DFT results

Cu2AlBSe4 in I-4, tetragonal; DFT-PBEsol; direction-averaged hole mass mh (harmonic mean): 0.396 m₀; G_VRH: 38.02 GPa; aggregate Young's modulus Y (VRH): 99.31 GPa; stiffness matrix element C11: 117.6 GPa; stiffness matrix element C12: 66.61 GPa
ordered Sc0.5In0.5N in Cmmm, orthorhombic; DFT-r2SCAN (remark: doubtful); direction-averaged hole mass mh (harmonic mean): 0.689 m₀
SbScS2Te in Cm; AK13; direction-averaged hole mass mh (harmonic mean): 0.511 m₀
C6H4F8N2O6 in P-1, triclinic; r2SCAN+D3(BJ) (remark: doubtful); direction-averaged hole mass mh (harmonic mean): 6.276 m₀
As2OS2 in P1, triclinic; DFT (LDA); direction-averaged hole mass mh (harmonic mean): 0.689 m₀
KNa2H3 in Immm; DFT (LDA); direction-averaged hole mass mh (harmonic mean): 1.472 m₀; G_VRH: 14.89 GPa; aggregate Young's modulus Y (VRH): 36.32 GPa; isotropic Poisson ratio (VRH): 0.220; speed of sound (longitudinal, polycrystalline): 5.202 km/s
Rb4NaH5 in R-3m; DFT-r2SCAN; direction-averaged hole mass mh (harmonic mean): 1.587 m₀
rhodochrosite (MnCO3) in R-3c, rhombohedral, +1% uniaxial strain parallel to [0001]; DFT (LDA) (remark: doubtful); direction-averaged hole mass mh (harmonic mean): 3.043 m₀
HgP2 in Pna21, orthorhombic; DFT (LDA); direction-averaged hole mass mh (harmonic mean): 0.414 m₀
Ag2HfSO6 in Fm-3m, cubic, at 5 GPa; DFT-PBEsol (remark: doubtful); direction-averaged hole mass mh (harmonic mean): 2.967 m₀
C12H10Cl2ZnN2O4 in P-1, triclinic; vdW-DF3-opt2 (remark: doubtful); direction-averaged hole mass mh (harmonic mean): 1.446 m₀
BaAgIBr2 in C2/m, monoclinic; DFT-PBEsol; direction-averaged hole mass mh (harmonic mean): 0.775 m₀; G_VRH: 8.36 GPa; aggregate Young's modulus Y (VRH): 22.42 GPa; max. Γ phonon freq. (computed cell): 152.6 1/cm; mixing energy relative to BaAgI3 and BaAgBr3 in the C2/m structure: 11.89 meV per atom; isotropic Poisson ratio (VRH): 0.342
Na7LiO4 in P-43m; PBEsol+D3(BJ) (remark: doubtful); direction-averaged hole mass mh (harmonic mean): 4.756 m₀
CuNCO in P21/m, monoclinic; mBJ (remark: doubtful); direction-averaged hole mass mh (harmonic mean): 2.005 m₀
half-Heusler TiIrAs in F-43m; DFT-PBEsol; direction-averaged hole mass mh (harmonic mean): 0.416 m₀; G_VRH: 65.31 GPa; aggregate Young's modulus Y (VRH): 175.4 GPa; stiffness matrix element C11: 249.3 GPa; stiffness matrix element C12: 153.9 GPa
Ba2HFI2 in P-4m2, 1 + 1 superlattice; GLLB-SC (remark: doubtful); direction-averaged hole mass mh (harmonic mean): 2.122 m₀
ordered Cd0.25Hg0.25Zn0.5S in I-42m, tetragonal; DFT-r2SCAN; direction-averaged hole mass mh (harmonic mean): 0.326 m₀
C5H8N4O4 in Cc, monoclinic; rVV10; direction-averaged hole mass mh (harmonic mean): 3.258 m₀
AuScSe2 in P3m1, trigonal; DFT-r2SCAN; direction-averaged hole mass mh (harmonic mean): 0.330 m₀
SnSiO4 in Pnc2; DFT-r2SCAN (remark: doubtful); direction-averaged hole mass mh (harmonic mean): 1.953 m₀
ordered Sn0.375Si0.625 in P-43m, cubic; DFT (LDA); direction-averaged hole mass mh (harmonic mean): 0.178 m₀; G_VRH: 47.16 GPa; aggregate Young's modulus Y (VRH): 116.3 GPa; stiffness matrix element C11: 119.2 GPa; stiffness matrix element C12: 49.42 GPa
layered LiNbO2, -1.5% uniaxial strain parallel to [1-100]; DFT-r2SCAN; direction-averaged hole mass mh (harmonic mean): 0.679 m₀; ΔE vs. the undeformed cell: 3.070 meV per atom; stress along the uniaxial loading direction (positive for tension): -6.594 GPa
ordered Ga0.875Al0.125S in P3m1, trigonal, under biaxial strain of +2% in the (0001) plane, other dimensions fixed; mBJ; direction-averaged hole mass mh (harmonic mean): 1.246 m₀
LiZrRhSn in F-43m, cubic; MS2; direction-averaged hole mass mh (harmonic mean): 0.929 m₀